formula & symmetry & method & result \\
\hline
tetragonal Ga$_3$Co$_4$Mg & P4/mmm, No. 123 & DFT-r2SCAN & cell volume V (Z = 1) 94.29 Å³ \\
tetragonal Al$_2$Au$_2$Y & I4/mmm, No. 139 & DFT-r2SCAN & unit cell volume (10 atoms) 196.6 Å³; volume per atom 19.66 Å³ \\
trigonal SnNb$_2$Ba$_3$O$_9$ & P-3m1, No. 164 & DFT-PBEsol & cell volume (15 atoms) 205.9 Å³ \\
rhombohedral TaLaO$_2$S$_2$ & R-3m, No. 166 & DFT-PBEsol & volume of the conventional unit cell (hexagonal axes) 280.7 Å³; number of atoms in the cell 18 \\
Cs2CaCl4 & I4/mmm & r2SCAN+rVV10 & volume of the unit cell (14 atoms) 487.1 Å³ \\
orthorhombic Be$_2$Zn$_3$O$_5$ & Cmc2$_1$, No. 36 & DFT-PBE & volume of the conventional unit cell (Z = 4) 393.6 Å³ \\
La2Au3Ge & Pmm2 & DFT-r2SCAN & cell volume V 144.1 Å³; number of atoms in the cell 6 \\
LaScSb & I4/mmm & DFT-r2SCAN & unit cell volume (Z = 4) 348.1 Å³ \\
hexagonal Ag$_3$Ca$_3$As$_2$P & P-62m, No. 189 & PET-OMat-S+D3(BJ) (machine-learned potential) & unit cell volume 181.5 Å³; number of atoms in the cell 9; volume per atom 20.17 Å³ \\
tetragonal ordered Sn$_{0.5}$Ge$_{0.5}$ & I-4m2, No. 119 & PET-OMat-S (machine-learned potential) & unit cell volume 95.08 Å³; number of atoms in the cell 4; volume per atom 23.77 Å³ \\
rhombohedral SnCd$_2$GeO$_6$ & R3, No. 146 & MACE-MPA-0 (machine-learned potential) & volume of the conventional unit cell (hexagonal axes) 352.9 Å³; number of formula units Z 3 \\
monoclinic Sn$_3$InAu$_{10}$Co$_2$ & Cm, No. 8 & PET-OMat-S (machine-learned potential) & unit cell volume 596.9 Å³; number of formula units Z 2; volume per atom 18.65 Å³ \\
Mg2LaTaO6 & R-3 & PET-MAD-S 1.6 (machine-learned potential) & volume of the conventional unit cell (hexagonal axes, 30 atoms) 384.7 Å³ \\
ErNbSi & P4/nmm & PET-OMat-S (machine-learned potential) & unit cell volume (6 atoms) 122.8 Å³; volume per atom 20.46 Å³ \\
ZnTi$_2$N MAX phase & - & r2SCAN+rVV10 & volume of the unit cell 103.2 Å³; number of atoms in the cell 8 \\
orthorhombic Cu$_3$Sr$_2$O$_5$ & Cmmm, No. 65 & DFT-r2SCAN & unit cell volume 263.2 Å³; number of formula units Z 2 \\